Simulation summary

We ran r²SCAN on PdNdGe2 in Cmcm, orthorhombic and found that its superconducting transition temperature for μ* = 0.10 without 4f moments is 1.9 K and its superconducting transition temperature for μ* = 0.16 without 4f moments is 0.65 K.

When CaH2P4O12 in P2_1/c, monoclinic (300 K) is calculated with r²SCAN, the median free path of the heat carriers is 14 nm and the median group velocity of heat-carrying phonons is 2.4 km s⁻¹.